crystal; space group; case; method; remark; result
SrAl2(PO4)2F2; P2_12_12_1, #19; positive charge carriers (holes); HSE06+SOC; The holes are so heavy that they may hop rather than move in bands, which the calculation assumes; "thermopower at 600 K for a doping level of 1e+18 cm⁻³ 808 uV/K; thermopower at 600 K for a doping level of 1e+19 cm⁻³ 609 uV/K; thermopower at 600 K for a doping level of 1e+20 cm⁻³ 411 uV/K; thermopower at 600 K for a doping level of 1e+21 cm⁻³ 215 uV/K"
MnFe2Pb3; Cmmm, #65; -; PET-OMat-S (machine-learned potential); -; ΔHf 0.32 eV/atom
CuCo3Ni2S8; R3m, #160; -; GGA-PBEsol; -; "a-axis length 6.551 angstrom; c-axis lattice parameter 16.16 angstrom"
K3TaTeSe3; R3m, #160; -; r2SCAN+rVV10; -; "average volume of potassium atoms by Bader partitioning 22.7 Å^3; average volume of tantalum atoms by Bader partitioning 16.6 Å^3; average volume of tellurium atoms by Bader partitioning 51.4 Å^3; average volume of selenium atoms by Bader partitioning 42.9 Å^3"
LaY2Ru; Cmcm, #63; -; r2SCAN meta-GGA; -; "electron occupation of the 4d subshell per ruthenium atom 7.5; occupied Ru 4d band center relative to the Fermi level -2.14 eV"
antifluorite lithium selenide; -; -; r2SCAN meta-GGA; -; "ratio of bulk modulus to shear modulus 1.24; longitudinal speed of sound 5.05 km/s; speed of sound (transverse waves) 3.15 km/s; mean sound speed 3.47 km/s; Debye temperature (ΘD) 395 K; κL,min 0.92 W/m-K"
CuZnRhF6; P4_2nm, #102; at 300 K; r2SCAN meta-GGA; -; "force from third-order IFCs as % of that from second-order IFCs at classical thermal displacements 22; percentage share of four-phonon interactions in the scattering of heat-conducting phonons 11; off-diagonal contribution to lattice thermal conductivity in percent 19"
Ba2AmS6; P42/nmc; -; r2SCAN+rVV10; -; effective mass of holes in the a–b plane 0.73 m_0